According to LDA, Al3CuNiIr (space group P4mm) has a V/N of 12 Å³ per atom.

At the r²SCAN level, a substitutional antimony impurity at the cobalt site (next to 3 B) in tau-Co23B6 (1 in 23) shows a density of states N(E) averaged over approximately E_F ± 0.4 eV of 0.843 states/eV per atom, a spin polarization P close to the Fermi level of -63.14 %, a net spin magnetic moment per cell of 33.83 Bohr magnetons and a highest spin moment of any atom of 2.293 Bohr magnetons.

According to r2SCAN+U, the MoScCa2O6 (010) surface (space group P21/c) (O-terminated, with O and Ca beneath) has a surface energy of 1.3 J/m^2.

At the r2SCAN+rVV10 level, C6H13InO3 (space group P1) shows a ΔE(VB1–VB2) of 0.35 eV.

At the r²SCAN level, IrMoV14 (space group P4/mmm) shows a volume dependence of the magnetic moment, ∂ln m/∂ln V of 15.2 and a modulus of hydrostatic compression of 202 GPa.

According to r²SCAN, NpPdBaS3 (space group P21/m) has a V/N of 25 Å³ per atom.

At the HSE06 level, Mg3HgSe3Te (space group P3m1) (-1.2% biaxial strain in the (11-20) plane) shows a V/N of 28 Å³ per atom.

At the r2SCAN+rVV10 level, AuSrBaN (space group Cmcm) shows a number of electrons in occupied 5p states per Ba atom of 6.0, an occupied Ba 5p band centre relative to the VBM of -12.78 eV, a number of electrons in occupied 5d states per Au atom of 9.9, an occupied Au 5d band centre relative to the VBM of -3.86 eV, a number of electrons in occupied 2p states per N atom of 4.7 and an occupied N 2p band centre relative to the VBM of -0.66 eV.

According to MACE-MPA-0 (machine-learned potential), Zn3Si5 (space group R-3m) has a lowest Γ-point phonon frequency excluding acoustic modes (imaginary reported as negative) of -112.0 cm⁻¹.

According to r²SCAN, Pd3PtAs2 (space group Cmc21) has a width of the hyperbolic region of 0.00 eV and an avg. Im ε_inter for λ from 800 to 2500 nm of 49.

According to r²SCAN, MoMg3O6 (space group R3) has an electron effective mass m* of 3.00 m_0.

According to HSE06, β-Ga2O3 (remark: or more) has a minimum vertical separation between the two lowest conduction bands near the CBM (HSE06) of 3 eV.

According to r²SCAN, TiIn3Sc3S8 (space group R-3m) has a number of electrons in occupied 3p states per S atom of 4.7 and an occupied S 3p band center relative to the Fermi level of -3.57 eV.

According to r²SCAN, InNb3O9 (space group Pmc21) has a formation enthalpy of -2.6 eV/atom.

At the r2SCAN+D3(BJ)+SOC level, the Zn4HgTe5 (100) surface (space group I-4m2) (8.7 Å film) (remark: doubtful: it includes the strain energy of another functional's geometry) shows a surface energy of 0.4 J/m^2.

At the r2SCAN+rVV10 level, hexagonal LiAl2O6H6Cl shows a B/G of 2.01, a compressional wave velocity of 6.49 km/s, a transverse speed of sound of 3.55 km/s, a mean sound velocity v_m of 3.96 km/s, a θ_Debye of 549 K and a minimal lattice thermal conductivity (k_min) of 1.6 W/(m K).

At the QSGW level, diamond-cubic Ge (on the r2SCAN structure) shows a calculated band gap of 1.0 eV.

At the HSE06 level, C18H13N3 (space group P-1) shows a calculated E_g^dir of 2.82 eV and a calculated band gap with SOC of 2.80 eV.

According to r2SCAN shifted to the HSE06 gap, HgZnSe4C4N4 (space group I-4) has a long-wavelength index of refraction of 2.01, a high-frequency dielectric constant of 4.05, a refractive index at 589 nm of 2.11, a static electronic birefringence of 0.121, a Δn at 589 nm of 0.157 and an Abbe number V_d of 13.

According to r2SCAN + SOC, GaNi14Ta (space group P4/mmm) has a Ta orbital moment for magnetization along the c axis of -0.007 Bohr magnetons.

According to r2SCAN+rVV10 shifted to the HSE06 gap, Sr3P2F (space group C2/c) has a calculated absorption onset energy minus bandgap of 0.15 eV, a direct absorption onset at α = 10 μm⁻¹ of 2.87 eV, a direct optical absorption coefficient α at λ = 589 nm of 0.00 per μm and a limiting efficiency of a 0.5-micrometre-thick solar cell based on the direct absorption spectrum of 16.1 %.

At the HSE06 level, enargite-type Cu3SbS4 shows a calculated band gap of 0.5 eV. Measurements on Cu3SbS4 (famatinite, I-42m) find a band gap of 0.74 eV (298 K).

At the r²SCAN level, SrCu4Al8 (space group I4/mmm) shows a perceptual lightness L* of 85, an a* coordinate in CIELAB color space of 0.00, a CIELAB b* of -4 and a colour coordinate C* (CIELAB) of 4.

According to r²SCAN, ZnNi2AuSc4 (space group R-3m) has a density of states N(E) averaged over approximately E_F ± 0.2 eV of 0.708 states/eV per atom.